DFT results

According to r²SCAN, Sc4IrCu3 in P4/mmm has an interband ε$_2$ at 3 eV of 7.7 and an interband ε$_2$ at 5 eV of 10.

At the r²SCAN level, CaSc$_4$Ag$_5$ in P4/mmm shows an interband ε$_2$ at 3 eV of 7.3 and an interband ε$_2$ at 5 eV of 5.2.

At the r²SCAN level, LuNbOs$_2$ in P4/mmm shows an interband ε$_2$ at 3 eV of 26 and an interband ε$_2$ at 5 eV of 15.

According to r2SCAN+rVV10, LaBiSb in Cmce has an interband ε$_2$ at 0.5 eV of 47, an interband ε$_2$ at 0.75 eV of 19, an interband ε$_2$ at 1 eV of 13, an interband ε$_2$ at 1.25 eV of 15, an interband ε$_2$ at 1.5 eV of 13 and an interband ε$_2$ at 2 eV of 11.

According to r²SCAN, ScAuGe in P$\bar{6}$2m has an interband ε$_2$ at 3 eV of 22 and an interband ε$_2$ at 5 eV of 9.5.

At the r²SCAN level, Ta5W4Pt in P4/mmm shows an interband ε$_2$ at 0.5 eV of 101, an interband ε$_2$ at 0.75 eV of 76, an interband ε$_2$ at 1 eV of 54, an interband ε$_2$ at 1.25 eV of 45, an interband ε$_2$ at 1.5 eV of 29 and an interband ε$_2$ at 2 eV of 23.

According to r²SCAN, Ir2FeSi in P4/mmm has an interband ε$_2$ at 3 eV of 16 and an interband ε$_2$ at 5 eV of 9.5.

According to r2SCAN+rVV10, RbZnSbTe3 in Cmcm has an interband ε$_2$ at 0.5 eV of 16, an interband ε$_2$ at 0.75 eV of 9.4, an interband ε$_2$ at 1 eV of 8.7, an interband ε$_2$ at 1.25 eV of 2.5, an interband ε$_2$ at 1.5 eV of 7.8 and an interband ε$_2$ at 2 eV of 5.5.